Simulation summary

r2SCAN meta-GGA predicts that tetragonal Al<sub>4</sub>As<sub>3</sub>GaP<sub>2</sub> [I-4m2] (uniaxial strain ∥ [110]: +1.5%, transverse dimensions constant) (remark: without LO-TO splitting) has a highest phonon wavenumber at q = 0 (without LO–TO splitting) of 432 1/cm.
MACE-MPA-0+D3(BJ) (machine-learned potential) predicts that LiAgO [F-43m] has an atomic volume of 12.9 Å³ per atom.
r2SCAN+U predicts that tetragonal MgMnO<sub>10</sub>Si<sub>4</sub> [P4/ncc] has a total magnetic moment per atom of 0.00 μB per atom.
GGA-PBEsol gives α-quartz SiO2 [P3221] (+2.25% shear strain between [1-100] and [0001]) a lowest zone-center optical phonon frequency (negative if imaginary) of 117.7 1/cm.
r2SCAN meta-GGA gives trigonal Ca<sub>3</sub>Ga<sub>3</sub>NbO<sub>14</sub>Si<sub>2</sub> [P321] an electronic contribution to the dielectric constant of 3.36, a vibrational part of the static dielectric constant of 21.6, an index of refraction of 1.83, an optical anisotropy Δn of 0.086, a below-bandgap Fresnel reflectance of 0.086 and an α<sub>el</sub> of 29.7 Å³ per formula unit.
r2SCAN+U gives triclinic Ba<sub>2</sub>O<sub>24</sub>Ti<sub>11</sub> [P1] a ρ<sub>calc</sub> of 4.35 g cm⁻³ and a ΔE vs. competing phases of 28 meV per atom.
r2SCAN+rVV10 gives monoclinic Cl<sub>6</sub>I<sub>2</sub>Pu [C2/c] a zz component of the I electric-field-gradient tensor in its principal axis system of 190 ×10²¹ V/m², an EFG asymmetry parameter η at the I site of 0.01, a magnitude of e²qQ/h at the I site of 3163 MHz and a highest NQR transition frequency for I of 949 MHz.
PET-MAD-S 1.6 (machine-learned potential) predicts that Ba4Ag3AuSb4 [C2] has a heat of formation of -0.94 eV/atom.
r2SCAN meta-GGA predicts that InGa2N3 [Cmc21] has a heat of formation of -0.44 eV/atom.
r2SCAN meta-GGA predicts that orthorhombic Nd<sub>4</sub>O<sub>4</sub>Se<sub>3</sub> [Amm2] (remark: 4f levels left out) has a hull distance of 0.0 meV per atom and a ρ<sub>calc</sub> of 6.60 g cm⁻³. Measurements on it find a density of 6.86 g/cm³ (X-ray density).
r2SCAN+rVV10 predicts that Gd2PCl2 [P-3m1] has a mean net atomic charge of Gd from Bader analysis of 1.74 e, a mean net atomic charge of P from Bader analysis of -1.92 e and a mean net atomic charge of Cl from Bader analysis of -0.78 e.
r2SCAN+U gives Na3LiMo2O6 [P-1] a total magnetic moment per atom of 0.00 μB per atom.
r2SCAN meta-GGA predicts that tetragonal AgInLa<sub>2</sub> [P4/mmm] has a volume-specific absorption cross-section σ<sub>abs</sub>/V of a small sphere in H₂O (400–700 nm) of 21 μm²/μm³ and a volume-specific absorption cross-section σ<sub>abs</sub>/V of a small sphere in H₂O (700–1350 nm) of 5.0 μm²/μm³.
PET-OMat-S (machine-learned potential) gives hexagonal Mo<sub>3</sub>N<sub>4</sub>W [P-6m2] an atomic volume of 10.2 Å³ per atom.
r2SCAN+U shifted to the HSE06 gap gives monoclinic Cs<sub>3</sub>Ge<sub>2</sub>O<sub>11</sub>U<sub>2</sub> [P2<sub>1</sub>/c] a long-wavelength index of refraction of 1.78, an electronic contribution to the dielectric constant of 3.15, a refractive index at a wavelength of 589 nm of 1.80, a long-wavelength Δn of 0.039, a refractive-index anisotropy at 589 nm of 0.046 and a V<sub>d</sub> of 38.
r2SCAN meta-GGA gives hexagonal AsHTi [P-6m2] a heat of formation of -0.77 eV/atom.
r2SCAN meta-GGA predicts that monoclinic GeN<sub>2</sub>Sr [C2/c] (absolute temperature 300 K) has a median mean free path (MFP) of heat-conducting phonons of 16 nm, a κ-weighted median phonon speed of 2.8 km/s and a median lifetime of heat-carrying phonons of 6.2 ps.
rigid-ion Morse (force field) gives MgNiO2 [Pmmm] (-3% uniaxial strain along [001]) a highest Gamma-point phonon wavenumber of the calculated cell of 728.2 1/cm, a strain energy of 7.953 meV per atom and a uniaxial stress (tension positive) of -9.606 GPa.
r2SCAN+U predicts that monoclinic Cs<sub>3</sub>FeO<sub>3</sub> [P2<sub>1</sub>/c] has a total magnetic moment per atom of 0.00 μB per atom.
HSE06 hybrid DFT gives tetragonal Cu<sub>2</sub>GeTe<sub>4</sub>Zn [I-4] (-0.5% biaxial strain parallel to (001)) an atomic volume of 27.4 Å³ per atom.
r2SCAN+U gives Na3CoO4 [Pmn21] an atomic volume of 14.5 Å³ per atom.
r2SCAN+rVV10 gives a V<sub>Se</sub><sup>×</sup> center in rhombohedral Mg<sub>4</sub>Se<sub>3</sub>Te [R3m] (under Se-rich growth conditions, 3a site at x = 0, y = 0, z = 0.06) an unrelaxed formation energy E<sub>f</sub> of 4.90 eV and a change in net magnetic moment of 0.0 Bohr magnetons.
HSE06 hybrid DFT gives AcCuTh2N4 [Cmcm] a calculated smallest valence-to-conduction band separation at the same k-point of 1.83 eV, a calculated band gap with SOC of 1.52 eV and a calculated SOC-corrected minimum direct gap of 1.82 eV.
GGA-PBEsol predicts that tetragonal H<sub>4</sub>PdSr<sub>2</sub> [I4/mmm] (remark: without LO-TO splitting) has a highest phonon wavenumber at q = 0 (without LO–TO splitting) of 1760 1/cm.
r2SCAN meta-GGA predicts that orthorhombic Cu<sub>2</sub>MnS<sub>3</sub> [Fdd2] has a shear modulus of 18.7 GPa, a Young's modulus E of 52.0 GPa, a Poisson ratio (ν) of 0.39, a ρ<sub>calc</sub> of 4.23 g cm⁻³, a hydrostatic bulk modulus of 76.8 GPa and an elastic anisotropy (universal index) of 1.0.
r2SCAN meta-GGA predicts that La2NiCu3Ga4 [P-4m2] has a K<sub>0</sub> of 95 GPa.
r2SCANh gives hexagonal AgAsI<sub>2</sub>Sr<sub>2</sub> [P6<sub>3</sub>/mmc] a calculated smallest valence-to-conduction band separation at the same k-point of 1.37 eV, a calculated band gap with SOC of 1.31 eV, a ρ<sub>calc</sub> of 4.77 g cm⁻³ and a ΔE vs. competing phases of 15 meV per atom.
r2SCAN meta-GGA predicts that tetragonal AuOTeY [P4/nmm] has a hull distance of 137 meV per atom, a cohesive energy E<sub>c</sub> of 5.09 eV/atom, a ρ<sub>calc</sub> of 8.77 g cm⁻³ and a ΔH<sub>f</sub> (incl. SOC) of -1.916 eV/atom.
r2SCAN with HSE06 band edges gives a V<sub>O</sub> center in rhombohedral AlB<sub>6</sub>O<sub>18</sub>Sr<sub>6</sub>Y [R-3] (18f site at (0.01, 0.26, 0.2)) a zero-phonon line for hole capture in charge state 0 of 3.60 eV, a d<sub>FC</sub> (hole capture, initial charge state 0) of 1.37 eV, an average phonon energy for hole capture in charge state 0 of 91 meV, a lower-bound estimate of the Huang–Rhys parameter S for hole trapping in charge state 0 of 15.1, a classical hole capture barrier (q = 0) of 0.91 eV and an emission maximum assuming radiative hole capture by a center of charge 0 of 2.23 eV.
r2SCAN meta-GGA gives orthorhombic Li<sub>3</sub>N<sub>4</sub>NbSr<sub>2</sub> [Pnnm] an electron Fröhlich coupling constant of 2.11 and an electron polaron binding energy E<sub>p</sub> of 106 meV.
r2SCAN+rVV10 predicts that orthorhombic AsBaCdPSr [Cmc2<sub>1</sub>] has an elastic stiffness C44 of 23.0 GPa, an elastic stiffness C55 of 34.1 GPa and an elastic stiffness C66 of 39.4 GPa.
SCAN gives tetragonal AlGaInSb<sub>3</sub> [I4mm] a calculated energy gap of 0.00 eV.